Simulation summary

compound, space group, case, method, remark, result
trigonal Ga2Cu2ScY, P-3m1, "(11-20) facet, 4.2 Å thick", GGA-PBEsol, -, workfunction 4.0 eV
amorphous Al28.6Si6.9Y3.1O61.4, -, -, r²SCAN+rVV10, a learned potential made the glass, volumetric mass density 3.210 g/cc; modulus of elasticity 132.706 GPa; average cation coordination 4.628; average bond length 1.842 Å; per-atom formation energy -3.217 eV/atom
SbAsSe3, Pnma, -, r²SCAN+rVV10 and r²SCAN, -, Fröhlich polaron constant α of conduction electrons 0.509; electron polaron stabilization energy 10 meV; polaron effective mass m*p (electron) 0.18 m_0; effective LO phonon energy ħω_LO 20 meV
tetragonal Sn2InMgBa, I-4m2, -, r²SCAN, -, lowest zone-centre optic mode frequency (negative when imaginary) 44.20 1/cm
TiGeO4, I-4m2, holes, HSE06+SOC, -, Seebeck coefficient α for a doping density of 1e+18/cm³ at 600 K 769 μV/K; Seebeck coefficient α for a doping density of 1e+19/cm³ at 600 K 571 μV/K; Seebeck coefficient α for a doping density of 1e+20/cm³ at 600 K 376 μV/K; Seebeck coefficient α for a doping density of 1e+21/cm³ at 600 K 204 μV/K
rhombohedral K2RbSbF6, R3, -, r²SCAN, -, nearest-neighbour bond length d(Sb–F) 2.04 Å; nearest-neighbour bond length d(K–F) 2.55 Å; nearest-neighbour bond length d(Rb–F) 2.80 Å
cubic GaMgYCa, F-43m, -, r²SCAN, -, ε2 at 0.5 eV excluding the intraband (Drude) term 24; ε2 at 0.75 eV excluding the intraband (Drude) term 64; ε2 at 1 eV excluding the intraband (Drude) term 29; ε2 at 1.25 eV excluding the intraband (Drude) term 18; ε2 at 1.5 eV excluding the intraband (Drude) term 21; ε2 at 2 eV excluding the intraband (Drude) term 24
B20 SnRh, -, -, r²SCAN, -, Tc (μ* = 0.10) 0.00 K; Tc (μ* = 0.16) 0.00 K
hafnium oxide covered by crystalline Ti3VN4, -, -, r²SCAN, a learned potential made the glass, workfunction of the detached gate metal 2.841 eV; work of separation with slabs frozen at the interface geometry 1.753 J m-2
Cs4Ge3Br10, I4/mmm, -, r²SCAN+SOC, -, r2SCAN+SOC band gap 0.86 eV
rhombohedral InAgNa2I6, R3, -, r²SCAN+rVV10, -, energy above the convex hull 33 meV per atom; cohesive energy Ec 2.54 eV/atom; ρ_calc 4.71 g/cc; DFT+SOC formation energy -0.844 eV/atom
monoclinic PtZr2Si2, C2/m, -, r²SCAN, -, shear modulus 77.2 GPa; modulus of elasticity 201 GPa; lateral contraction ratio ν 0.30; ρ_calc 8.42 g/cc; bulk modulus 169 GPa; universal anisotropy index A^U 0.54
monoclinic Bi2Te2Se, P21/m, -, r²SCAN+SOC, "The undoped crystal's own electrons and holes change the coefficient by 10 μV/K or more up to 10¹⁹ per cm³ at 300 K, up to 10²⁰ at 600 K and up to 10²¹ at 900 K, and the second set's often at heavier doping and lower temperature too. Those values, of which some even have their sign reversed, hang on the gap, and on giving electrons and holes the same relaxation time. r2SCAN usually makes a gap too narrow. HSE06 gives these bands a gap of 0.17 eV", intrinsic S at 300 K -115 μV/K; intrinsic S at 600 K -135 μV/K; intrinsic S at 900 K -129 μV/K
orthorhombic AgLaBaS3, Pnma, 600 K, r²SCAN+rVV10, -, lattice thermal conductivity κL of an individual 100 nm crystallite along the a axis 0.62 W m-1 K-1; lattice contribution to the thermal conductivity along b within one grain of size 100 nm 1.1 W m-1 K-1; lattice contribution to the thermal conductivity along c within one grain of size 100 nm 0.53 W m-1 K-1
Mg2Pd4GaSn, R-3m, -, r²SCAN, -, plasma energy 6.34 eV; rms band velocity at the Fermi level 9.44 ×10⁵ m/s; figure of merit ρ0λ 11.9 ×10⁻¹⁶ Ω m²; plasma frequency along the direction where it is lowest 5.52 eV; largest principal plasma frequency 6.71 eV; electrical resistivity times electron mean free path (ρ·λ) for transport along the best axis 10.6 ×10⁻¹⁶ Ω m²
YSbSe3, P21/m, "F on Se's site, site 2e at 0.1 0.25 0.66", HSE, -, (+/0) charge transition level above the VBM 0.99 eV; (+/0) charge transition level below the CBM 0.35 eV; (0/−) charge transition level above the VBM 1.10 eV; (0/−) charge transition level below the CBM 0.23 eV
triclinic SrGe2O5, P-1, electrons, HSE06+SOC, -, Seebeck coefficient α for a doping density of 1e+18/cm³ at 600 K -447 μV/K; Seebeck coefficient α for a doping density of 1e+19/cm³ at 600 K -254 μV/K; Seebeck coefficient α for a doping density of 1e+20/cm³ at 600 K -94 μV/K
celestine (SrSO4), Pnma, -, HSEsol, -, theoretical direct band gap 8.23 eV
cubic Co16Ti6Si7, Fm-3m, -, r²SCAN, -, mean vibrational wavenumber of the Ti sublattice 195 1/cm; mean vibrational wavenumber of the Co sublattice 238 1/cm; mean vibrational wavenumber of the Si sublattice 350 1/cm
tetragonal PdIrLa2P2O2, P-4m2, -, r²SCAN, -, shear modulus 38.2 GPa; modulus of elasticity 102 GPa; lateral contraction ratio ν 0.33; ρ_calc 7.82 g/cc; bulk modulus 99.4 GPa; universal anisotropy index A^U 0.61
SrSc2In3, P4/mmm, on the lattice of CaSc2In3, GGA-PBEsol, -, density of states within about 0.2 eV of the Fermi energy 0.670 states/eV per atom; isotropically averaged Drude plasma energy 3.111 eV; unscreened plasma energy in the basal plane 3.522 eV; c-axis Drude plasma frequency 2.055 eV; ⟨ρλ⟩ (orientational average) 22.24 10⁻¹⁶ Ω m²; ρλ perpendicular to the c-axis 17.09 10⁻¹⁶ Ω m²
tetragonal tungsten disilicide (001) on an orthorhombic calcium sulfate (010) substrate, -, -, r²SCAN+rVV10, this method failed a lab check: work of separation, work of separation 0.42 J m-2
Y3In, I4/mmm, -, r²SCAN, -, width of the hyperbolic region 0.00 eV; mean imaginary part of the interband dielectric function from 800 to 2500 nm 40
tetragonal Ag3GeS4, I-42m, (1 0 1) facet, r²SCAN+rVV10, -, surface energy 0.5 J m-2